Computed values

Task: estimate the r2SCAN with independent particles and HSE06's gap result for Zn2TiGeN4 in Pc (gap: HSE06, wavelength: 589, thickness: 500).
Answer: polarization-dependent absorption edge shift 0.11 eV, abs. coeff. (589 nm) 0.00 per μm, maximum theoretical power conversion efficiency (PCE) of a solar absorber layer 500 nm thick 0.0 %, ε∞ (IPA) 5.79 and Abbe no. 21.3

Task: estimate the r2SCAN with independent particles and HSE06's gap result for SnMoO4 in I41/a.
Answer: polarization-dependent absorption edge shift 0.38 eV, ε∞ (IPA) 6.39, maximum theoretical power conversion efficiency (PCE) of a solar absorber layer 500 nm thick 8.9 % and abs. coeff. (589 nm) 0.00 per μm